Calculated properties

hexagonal Ru(10-11)/monoclinic ScAl3N4(010) [wurtzite (11-20)] contact by r2SCAN+rVV10 with HSE06 band edges (remark: this method failed a lab check: a barrier's change between two metals on one substrate) -> E_c − E_F at the interface 2.47 eV, E_F − E_v at the interface 2.57 eV
IrSn2 on AlN(10-10) by r2SCAN with HSE06 band edges (remark: this method failed its lab check) -> E_c − E_F at the interface 2.64 eV, E_F − E_v at the interface 2.97 eV
cubic LuPd(111)/orthorhombic CaCl2(010) contact by r2SCAN+rVV10 with HSE06 band edges (remark: this method failed a lab check: a barrier's change between two metals on one substrate) -> E_c − E_F at the interface 2.55 eV, E_F − E_v at the interface 4.50 eV
1L-ZrS3 on a NiSi2(111) electrode by r2SCAN+rVV10 with HSE06 band edges (remark: this method failed a lab check: a barrier's change between two contacts, against spectra) -> E_c − E_F at the interface 0.117 eV, E_F − E_v at the interface 1.907 eV